Computed values

Li5CdGeBi (R3m, no. 160) | GGA-PBE | unit cell volume (hexagonal axes) 433.2 Å³ | number of atoms in the cell 24
AlGa2B3P6 (Cm, no. 8) | PET-MAD-S 1.6+D3(BJ) (machine-learned potential) | unit cell volume 373.5 Å³ | number of atoms in the cell 24 | volume per atom 15.56 Å³
umangite (Cu3Se2) | GGA-PBEsol | unit cell volume 166.8 Å³ | number of atoms in the cell 10 | volume per atom 16.68 Å³
Pd2CuZn5 (I4/mmm) | r2SCAN meta-GGA | unit cell volume (16 atoms) 217.3 Å³
Ag3Cu2NiIn2 (R3m, no. 160) | GGA-PBEsol | unit cell volume (hexagonal axes, Z = 3) 373.8 Å³
CuAgHgSiSe2Te2 (C2, no. 5) | HSE06 hybrid DFT | unit cell volume 433.6 Å³ | number of formula units Z 2 | volume per atom 27.10 Å³
NbN (Fm-3m) | GGA-PBEsol | unit cell volume (Z = 4) 83.90 Å³
La6FeAg2 (P21/c, no. 14) | r2SCAN meta-GGA | unit cell volume (Z = 2) 565.7 Å³ | volume per atom 31.43 Å³
Mg3MnO4 (I4/mmm, no. 139) | r2SCAN meta-GGA (remark: not the ground state) | unit cell volume (16 atoms) 156.2 Å³
Si (Ia-3, no. 206) | GGA-PBE | unit cell volume (16 atoms) 296.3 Å³ | volume per atom 18.52 Å³
LaCoPb2Si (Fmm2, no. 42) | GGA-PBEsol | unit cell volume (Z = 4) 445.9 Å³
RhAl3 (Pmmn) | GGA-PBEsol | unit cell volume 114.2 Å³ | number of atoms in the cell 8
Pt2CoAl3 (P4/mmm) | r2SCAN meta-GGA | unit cell volume 80.01 Å³ | number of formula units Z 1
B3 MgS | r2SCAN meta-GGA | unit cell volume 180.7 Å³ | number of atoms in the cell 8 | volume per atom 22.59 Å³
Rb4K4Ag4As3P (Cm, no. 8) | GGA-PBEsol | unit cell volume 962.1 Å³ | number of formula units Z 2
K2PdTe2 (Immm) | r2SCAN+rVV10 | unit cell volume 319.0 Å³ | number of atoms in the cell 10
KNa2CrBr6 (R3, no. 146) | r2SCAN+U+rVV10 | unit cell volume (hexagonal axes, Z = 3) 882.6 Å³
InGa4P3As2 (I-4m2) | GGA-PBEsol | unit cell volume 441.5 Å³ | number of formula units Z 2
SbNiF6 (R-3, no. 148) | SevenNet-l3i5 (machine-learned potential) | unit cell volume (hexagonal axes) 362.5 Å³ | number of formula units Z 3
Cu2ZnGeSTe3 (Cm, no. 8) | r2SCAN meta-GGA | unit cell volume 396.8 Å³ | number of formula units Z 2
V4Fe3Co3Al2 (I4/mmm, no. 139) | optPBE-vdW | unit cell volume 285.7 Å³ | number of formula units Z 2
C6H21GaN3P (Cc) | HSE06+D3(BJ) (remark: doubtful: the cell isn't fully relaxed) | unit cell volume (Z = 4) 1130 Å³
Ag3SbSe4 (I-42m, no. 121) | HSE06+D3 | unit cell volume (16 atoms) 423.0 Å³ | volume per atom 26.44 Å³
C12H8ClNO5S (P-1, no. 2) | r2SCAN+rVV10 | unit cell volume (Z = 2) 602.6 Å³ | volume per atom 10.76 Å³